- CdHgGeSe4 [I-4]: PBEsol unit cell volume 363.3 Å³, number of atoms in the cell 14, volume per atom 25.95 Å³
- GeSb₂Se₂Te₂ [Imm2]: r2SCAN cell volume V 422.7 Å³, number of formula units Z 2
- 2H-NbTe2 [P63/mmc]: LDA volume of the conventional unit cell 151.4 Å³, number of formula units Z 2
- CoFe₅Pt₄ [Pmmm]: PET-OMat-S (machine-learned potential) cell volume V (10 atoms) 128.3 Å³, volume per atom 12.83 Å³
- Cu₁₁Nb₄Te₁₆Tl [I4̄2m]: HSEsol conventional cell volume (Z = 2) 1784 Å³
- Cu₃S₄Ti [I4̄2m]: HSE06 unit-cell volume (16 atoms) 300.3 Å³
- InO₃Sc [R32]: SevenNet-l3i5 (machine-learned potential) cell volume V (hexagonal axes, Z = 6) 378.8 Å³
- CaLa₄Mg₅ [P2/m]: PBEsol conventional cell volume 293.5 Å³, number of formula units Z 1, volume per atom 29.35 Å³
- CoN₂Re [P6̄m2]: r2SCAN unit cell volume (Z = 1) 42.92 Å³
- S₃Te₂Zn₅ [C2]: Stillinger-Weber (force field) unit cell volume 467.0 Å³, number of formula units Z 2
- tetragonal triuranium silicide: OFR2 volume of the unit cell 297.4 Å³, number of formula units Z 4
- AlP (aluminum phosphide) [P4₂/mnm]: PET-OMat-S (machine-learned potential) unit cell volume (8 atoms) 174.8 Å³
- N₆ScTi₅ [C2/m]: r2SCAN cell volume (24 atoms) 233.8 Å³
- Fe2CoPd8 [C2/m]: EAM (force field) volume of the unit cell (22 atoms) 306.2 Å³, volume per atom 13.92 Å³
- SrO2 [Immm]: MACE-MPA-0 (machine-learned potential) unit cell volume (6 atoms) 94.15 Å³
- AcO₆PaRa₂ [C2/m]: r2SCAN unit cell volume 383.0 Å³, number of formula units Z 2
- Br₃SbSr₂Yb [P4/mmm]: r²SCAN+rVV10 volume of the conventional unit cell (Z = 1) 246.7 Å³, volume per atom 35.24 Å³
- HfO₈V₃ [P4̄m2]: AM05 unit cell volume 115.6 Å³, number of formula units Z 1
- CSn₃ [Imm2]: PBEsol unit-cell volume (16 atoms) 402.6 Å³
- Al₂AsO₈Ta [Cmmm]: AM05 cell volume (24 atoms) 233.2 Å³
- VP (vanadium phosphide) [I4₁md]: MS2 conventional cell volume 106.2 Å³, number of atoms in the cell 8
- CoFePt₆ [Fm3̄m]: GAM unit cell volume 480.7 Å³, number of atoms in the cell 32, volume per atom 15.02 Å³
- BiPd₂Sr₂ [C2/c]: r²SCAN+rVV10 unit cell volume 512.6 Å³, number of formula units Z 4
- Al2GeTe [I-42d]: LDA unit cell volume (16 atoms) 415.7 Å³